SevenNet-l3i5 (machine-learned potential) predicts that Cu3Au-type TaIr3 has a volume of the conventional unit cell of 60.60 Å³ and a number of atoms in the cell of 4.
PET-OMat-S (machine-learned potential) gives AlSc3Ru2 in No. 123 a volume of the conventional unit cell (6 atoms) of 105.7 Å³.
HSE06 gives zinc tantalate (ZnTa2O6) in No. 136 a volume of the conventional unit cell of 207.3 Å³, a number of formula units Z of 2 and a volume per atom of 11.52 Å³.
PET-OMAD-S (machine-learned potential) gives Al6N5P in P31m a volume of the conventional unit cell (Z = 1) of 140.8 Å³.